Simulation summary

Task: estimate the r2SCAN result for Ta6RhSb (space group P-4m2).
Answer: unit-cell volume (16 atoms) 282.7 Å³

Q: What does r2SCAN give for TiNbMoCu (space group F-43m)?
A: The unit-cell volume is 248.3 Å³ and the number of atoms in the cell is 16.

Q: What does HSE06 give for AgLaYAl (space group F-43m)?
A: The unit-cell volume is 424.4 Å³ and the number of formula units Z is 4.

Task: estimate the PBEsol result for Ag4Ni (space group C2/m).
Answer: unit-cell volume (Z = 2) 154.1 Å³

Q: What does r2SCAN give for Ba6Pt2Zn (space group P-31m)?
A: The unit-cell volume is 421.9 Å³ and the number of formula units Z is 1.

Task: estimate the GAM result for MgZn8 (space group I4/mmm).
Answer: unit-cell volume (18 atoms) 293.5 Å³

Q: What does HISS+SOC give for HfVSb (space group I4/mmm)?
A: The unit-cell volume (Z = 4) is 226.0 Å³.

Q: What does HSE06 give for HfMoO5 (space group C2/c)?
A: The unit-cell volume (28 atoms) is 481.0 Å³.

Task: estimate the HSE06 result for FeSbO4 (iron antimonate) (space group I4_1md).
Answer: unit-cell volume 263.8 Å³, number of formula units Z 4 and volume per atom 10.99 Å³

Q: What does r²SCAN+rVV10 give for OsOCl2 (space group Immm)?
A: The unit-cell volume is 145.8 Å³ and the number of formula units Z is 2.

Task: estimate the LDA result for In2Ga3N5 (space group I-4m2).
Answer: unit-cell volume 251.5 Å³, number of formula units Z 2 and volume per atom 12.58 Å³

Q: What does GFN1-xTB (tight binding) give for CaF2-type cobalt disilicide?
A: The unit-cell volume (Z = 4) is 164.1 Å³.